{"compound": "PoSe3", "space_group": "#229", "method": "WC", "volume of the unit cell (8 atoms) [Å³]": 208.9}
{"compound": "CuAl3", "space_group": "#12", "method": "r2SCAN+D4", "volume of the unit cell (Z = 2) [Å³]": 115.8}
{"compound": "Cu2SiTe3", "space_group": "#44", "method": "r2SCAN+SOC", "volume of the unit cell (Z = 2) [Å³]": 312.8}
{"compound": "LaPt3Sb", "space_group": "#107", "method": "r2SCAN meta-GGA", "volume of the unit cell (Z = 2) [Å³]": 210.0, "volume per atom [Å³]": 21.00}
{"compound": "anti-NiAs-type niobium nitride", "method": "r2SCAN meta-GGA", "volume of the unit cell (Z = 2) [Å³]": 42.62}
{"compound": "V3Te4", "space_group": "#148", "method": "r2SCAN meta-GGA", "volume of the unit cell (hexagonal axes, 42 atoms) [Å³]": 1027}
{"compound": "Ni4GeSi3", "space_group": "#6", "method": "SevenNet-l3i5 (machine-learned potential)", "volume of the unit cell [Å³]": 100.1, "number of formula units Z": 1}
{"compound": "InAlGa2Sb4", "space_group": "#8", "method": "DFT (PBE)", "volume of the unit cell [Å³]": 506.1, "number of formula units Z": 2}